First-principles data

Q: What does r2SCAN give for orthorhombic LaB$_{3}$C$_{3}$ in Pmma?
A: The calculated VBM–CBM gap is 0.00 eV.

Q: What does PBE0@PBE give for orthorhombic hafnia (HfO$_{2}$) in Pca2$_{1}$?
A: The calculated VBM–CBM gap is 7.03 eV.
As measured, HfO2 (amorphous) has a band gap of 5.7 eV (electron energy loss spectroscopy).